Simulation summary

Calculations on TmWO4Cl in P-1, No. 2 with r²SCAN yield a rms displacement at 298 K (O, a) of 0.114 Å, a rms displacement at 298 K (O, b) of 0.109 Å, a rms displacement at 298 K (O, c) of 0.119 Å, a rms displacement at 298 K (Cl, a) of 0.117 Å, a rms displacement at 298 K (Cl, b) of 0.124 Å and a rms displacement at 298 K (Cl, c) of 0.105 Å. With r²SCAN, we obtain for SrB2S4 in P21/c, No. 14 a rms displacement at 298 K (Sr, a) of 0.108 Å, a rms displacement at 298 K (Sr, b) of 0.117 Å, a rms displacement at 298 K (Sr, c) of 0.126 Å, a rms displacement at 298 K (B, a) of 0.094 Å, a rms displacement at 298 K (B, b) of 0.086 Å and a rms displacement at 298 K (B, c) of 0.088 Å. Calculations on Sc3AlO6 in Cmc21 with r²SCAN yield a rms displacement at 298 K (O, a) of 0.077 Å, a rms displacement at 298 K (O, b) of 0.074 Å and a rms displacement at 298 K (O, c) of 0.070 Å. Calculations on CaCo2P2 in I4/mmm, No. 139 with r²SCAN yield a rms displacement at 298 K (Ca, c) of 0.074 Å, a rms displacement at 298 K (Ca, perpendicular to c) of 0.075 Å, a rms displacement at 298 K (Co, c) of 0.074 Å, a rms displacement at 298 K (Co, perpendicular to c) of 0.063 Å, a rms displacement at 298 K (P, c) of 0.081 Å and a rms displacement at 298 K (P, perpendicular to c) of 0.063 Å. Calculations on Sr3LaMnCrO8 in Amm2, No. 38 with r²SCAN+U yield a rms displacement at 298 K (Sr, a) of 0.074 Å, a rms displacement at 298 K (Sr, b) of 0.074 Å, a rms displacement at 298 K (Sr, c) of 0.064 Å, a rms displacement at 298 K (La, a) of 0.071 Å, a rms displacement at 298 K (La, b) of 0.074 Å and a rms displacement at 298 K (La, c) of 0.057 Å. With r²SCAN, we obtain for BaZn(CO3)F2 in P63/m, No. 176 a rms displacement at 298 K (O, c) of 0.125 Å, a rms displacement at 298 K (O, perpendicular to c) of 0.086 Å, a rms displacement at 298 K (F, c) of 0.102 Å and a rms displacement at 298 K (F, perpendicular to c) of 0.128 Å. Calculations on Rb2SiS3 in C2/m, No. 12 with r²SCAN+rVV10 yield a rms displacement at 298 K (Rb, a) of 0.169 Å, a rms displacement at 298 K (Rb, b) of 0.168 Å, a rms displacement at 298 K (Rb, c) of 0.160 Å, a rms displacement at 298 K (Si, a) of 0.131 Å, a rms displacement at 298 K (Si, b) of 0.123 Å and a rms displacement at 298 K (Si, c) of 0.122 Å. With r²SCAN+rVV10, we obtain for MnTeSe4 in C2/m, No. 12 a rms displacement at 298 K (Se, a) of 0.123 Å, a rms displacement at 298 K (Se, b) of 0.104 Å and a rms displacement at 298 K (Se, c) of 0.117 Å. With r²SCAN, we obtain for potassium bismuth double tungstate (KBiW2O8) in C2/c, No. 15 a rms displacement at 298 K (W, a) of 0.076 Å, a rms displacement at 298 K (W, b) of 0.073 Å, a rms displacement at 298 K (W, c) of 0.073 Å, a rms displacement at 298 K (O, a) of 0.109 Å, a rms displacement at 298 K (O, b) of 0.103 Å and a rms displacement at 298 K (O, c) of 0.103 Å.